Computed values

rhombohedral lithium niobium oxide Li7NbO6 (R3, No. 146), point defect W(Nb) by DD-RSH-CAM (remark: The perfect crystal gains by a distortion that a defect or a carrier set off in another calculation, so it is probably unstable at 0 K, and these numbers are for the undistorted form) -> transition level above valence band (+1/0) 4.58 eV, transition level below conduction band (+1/0) 2.69 eV, transition level above valence band (0/-1) 5.58 eV, transition level below conduction band (0/-1) 1.69 eV
rutile SnO2, carbon interstitial migration, +4 charge state by RPA+ on HSE06's orbitals (remark: this method missed its lab check) -> migration barrier (along [0 0 1]) 0.99 eV
rhombohedral copper aluminum chromium selenide CuAl2Cr3Se8 (R3m, No. 160) by r2SCAN -> nearest neighbours (Cu–Se) 2.40 Å, nearest neighbours (Al–Se) 2.41 Å, nearest neighbours (Cr–Se) 2.50 Å
tetragonal BeAl2SiN4 (I-42m, No. 121) by perturbation theory (r2SCAN) -> electronic permittivity, as AMSET was given it 4.3
tetragonal cesium calcium hydride Cs2CaH4 (I4/mmm, No. 139), neutral point defect V(H) (1-fold site), 35-atom cell, from the pure elements by PBEsol -> formation energy 1.1 eV
SrCa3Hf4O12 (Pm), O vacancy, site 1b at 0.09 0.5 0.49, in the growth that favours it most by r2SCAN with HSE06 band edges (remark: further charges may be stable) -> formation energy with Fermi level in mid gap -0.88 eV
orthorhombic gold tin antimonide Au2SnSb (Pmmm, No. 47) by r2SCAN -> colour CIELAB (L*) 92, colour CIELAB (a*) -2, colour CIELAB (b*) -2, colour CIELAB (C*) 2
monazite-type SmPO4 by r2SCAN shifted to the HSE06 gap -> refractive index at 589 nm (along b) 1.78, refractive index at 589 nm (nearly perpendicular to the ab plane) 1.78, refractive index at 589 nm (at 3° from a) 1.83
Ba3Rh(CN)3 (P63/m) by r2SCAN -> strongest infrared line 1722 cm-1, strongest infrared line's intensity 8655 km/mol, total infrared intensity 11560 km/mol, highest polar longitudinal frequency 1768 cm-1
rhombohedral strontium lead tin telluride Sr4Pb3SnTe8 (R-3m, No. 166) by r2SCAN+rVV10 -> mean Bader basin volume (Sr) 20.7 Å³, mean Bader basin volume (Pb) 27.6 Å³, mean Bader basin volume (Sn) 26.6 Å³, mean Bader basin volume (Te) 47.2 Å³
orthorhombic FePtMn2Co2Ni2 (Amm2, No. 38), 1 + 1 superlattice by SevenNet-0 (machine-learned potential) -> bulk modulus 114 GPa
SrMg2ZnIn4 (R-3m) by r2SCAN -> resistivity times mean free path along worst axis 31.6 ×10⁻¹⁶ Ω m²
tetragonal cesium silver oxide CsAgO (I4/mmm, No. 139), point defect N(O), in the growth that favours it most by r2SCAN+rVV10 with HSE06 band edges -> formation energy with Fermi level at valence band top (charge 0) 3.46 eV, formation energy with Fermi level at valence band top (charge -1) 5.76 eV
rhombohedral MgGa2Se2S2 (R-3m, No. 166), point defect V(Mg) by r2SCAN+rVV10 with HSE06 band edges -> emission width at 300 K (electron capture at charge -1) 0.34 eV
rhombohedral strontium nickel fluoride SrNiF6 (R-3m, No. 166) by HSE06 -> calculated least direct gap 3.93 eV, calculated band gap with spin-orbit coupling 3.92 eV
orthorhombic Ba-Mg-Pd compound BaMgPd (Cmcm, No. 63) by r2SCAN+rVV10 -> mean Bader charge (Ba) 1.02 e, mean Bader charge (Mg) 1.42 e, mean Bader charge (Pd) -2.44 e
orthorhombic BaGdAuSe2S (Cmcm, No. 63) by r2SCAN+rVV10 -> field gradient Vzz (Ba) -0.37 ×10²¹ V/m², quadrupole coupling size (Ba) 2.13 MHz, highest NQR line (Ba) 1.15 MHz, field gradient Vzz (Gd) 4.84 ×10²¹ V/m², field gradient's asymmetry (Gd) 0.74
Ti2Pd5 (C2/c) by r2SCAN -> permittivity at 633 nm (ε1) 3.6, permittivity at 633 nm (ε2) 26
monoclinic Sc6As2PSe3 (C2/m, No. 12) by r2SCAN -> plasma frequency 3.71 eV, rms Fermi velocity 5.15 ×10⁵ m/s, resistivity times mean free path 19.4 ×10⁻¹⁶ Ω m², lowest plasma frequency 3.09 eV, highest plasma frequency 4.03 eV, resistivity times mean free path along best axis 17.0 ×10⁻¹⁶ Ω m²
(010) orthorhombic zirconium gallium nitride Zr3GaN surface (Cmcm, No. 63), terminated by 2 Ga over 2 Zr and, on the other side, terminated by 2 Zr over Zr by r2SCAN -> mean surface energy 2.18 J/m², mean tensile surface stress averaged over directions 1.6 N/m
monoclinic cesium rubidium indium bromide CsRbIn2Br6 (Cm, No. 8) by r2SCAN -> lowest optical phonon at the zone centre (negative if imaginary) 25.44 cm⁻¹, mean electronic relative permittivity 2.850, long-wavelength refractive index (mean over directions) 1.688
rhombohedral magnesium manganese oxide Mg4MnO5 (R-3m, No. 166) by r2SCAN+U -> density 4.00 g/cm³, energy above competing phases 11 meV/atom
YSi2 (P6/mmm), +3.6% uniaxial strain along [1-100] by r2SCAN (remark: without LO-TO splitting) -> highest zone-center phonon frequency 440 cm⁻¹
trigonal CaAs2O6 (P-31m, No. 162) by evGW0 -> calculated band gap 7.2 eV